Calculated properties

Compound, Space group, Theory, Result
Hf2Si, "Pnma, no. 62", SevenNet-0 (machine-learned potential), unit cell volume (Z = 4) 229.2 Å³
AlB3N3Sb, "R3m, no. 160", MS-PBEl, unit-cell volume (hexagonal axes) 241.8 Å³; number of formula units Z 3
In3Al2GaP3As3, "Cm, no. 8", PBEsol+D3(BJ), volume of the unit cell 562.1 Å³; number of atoms in the cell 24
Ge2HfN4, "R3m, no. 160", PET-OMAD-S (machine-learned potential), "volume of the unit cell (hexagonal axes, Z = 6) 468.7 Å³"
AgAu5Zn4, "P4/mmm, no. 123", r²SCAN, unit cell volume 159.8 Å³; number of atoms in the cell 10; volume per atom 15.98 Å³
tetragonal LaOCl, P4/nmm, r²SCAN, volume of the unit cell 117.8 Å³; number of formula units Z 2; volume per atom 19.64 Å³
AuSn2In, "P4/mmm, no. 123", GGA-PBEsol, conventional cell volume 93.07 Å³; number of formula units Z 1; volume per atom 23.27 Å³
Y2Pt10Zn3Ga, Amm2, GGA-PBEsol, volume of the unit cell (32 atoms) 496.1 Å³; volume per atom 15.50 Å³
K5HCl4, "Immm, no. 71", r2SCAN+rVV10, unit cell volume 581.6 Å³; number of formula units Z 2; volume per atom 29.08 Å³
RbBiTe2, "P6_3/mmc, no. 194", r²SCAN, volume of the conventional unit cell (Z = 2) 313.6 Å³; volume per atom 39.20 Å³
Ti6TaV3O22, "P1, no. 1", r2SCAN+U, unit-cell volume 338.2 Å³; number of formula units Z 1
W4Se5STe2, "P1, no. 1", HSE06+D3(BJ), cell volume 238.0 Å³; number of formula units Z 1; volume per atom 19.83 Å³
Pb3Hg2Se5, R3m, DFT-LDA, volume of the conventional unit cell (hexagonal axes) 992.2 Å³; number of atoms in the cell 30
Se, "P3_221, no. 154", HSE06+D3, unit cell volume (9 atoms) 280.3 Å³
Y2BiO2, "I4/mmm, no. 139", PET-OMat-S (machine-learned potential), cell volume (Z = 2) 205.5 Å³; volume per atom 20.55 Å³
FeRuAl2, Fm-3m, r²SCAN, unit cell volume 206.1 Å³; number of atoms in the cell 16
CsKO2Cl, "Cm, no. 8", HSE, unit cell volume 279.1 Å³; number of atoms in the cell 10
Ca2Au5Zn12, "R-3m, no. 166", r²SCAN, "unit cell volume (hexagonal axes, Z = 3) 973.0 Å³"
Hf2TaSi2Ge, Cmmm, r2SCAN+SOC, unit cell volume (Z = 2) 205.4 Å³
ordered CoGe0.25Si0.75, "R3, no. 146", DFT-LDA, volume of the conventional unit cell (hexagonal axes) 256.3 Å³; number of atoms in the cell 24; volume per atom 10.68 Å³
CsTiI3, Pm-3m, GGA-PBEsol, unit cell volume (5 atoms) 185.3 Å³; volume per atom 37.06 Å³
rock-salt InSe, "Fm-3m, no. 225", GGA-PBEsol, unit cell volume (Z = 4) 196.3 Å³
Hf4Al2CB, "P-3m1, no. 164", GGA-PBEsol, conventional cell volume 135.0 Å³; number of formula units Z 1
Ru2TiSi, Fm-3m, PBE0, volume of the unit cell 209.3 Å³; number of formula units Z 4; volume per atom 13.08 Å³
Au, "Fm-3m, no. 225", DFT-LDA, volume of the conventional unit cell 66.72 Å³; number of atoms in the cell 4
VRhBi, "F-43m, no. 216", r2SCAN+rVV10, unit cell volume (Z = 4) 237.0 Å³; volume per atom 19.75 Å³
ordered Mg0.5Zn0.5SiO3, "Cm, no. 8", r²SCAN, volume of the unit cell (20 atoms) 194.3 Å³
Ta2W9Mo, P-3m1, PET-OMAD-S (machine-learned potential), unit cell volume 191.3 Å³; number of formula units Z 1
Be3Hg2S3Te2, "I-4m2, no. 119", HSE, volume of the conventional unit cell (Z = 2) 433.4 Å³
Ti8C5, "R-3m, no. 166", GFN1-xTB (tight binding), unit-cell volume (hexagonal axes) 461.7 Å³; number of formula units Z 3; volume per atom 11.84 Å³
Mo2RuNi, "Pmmm, no. 47", MACE-MPA-0 (machine-learned potential), unit cell volume 55.99 Å³; number of atoms in the cell 4
RbTa2O5F, I-4m2, r²SCAN, unit cell volume 578.9 Å³; number of atoms in the cell 36; volume per atom 16.08 Å³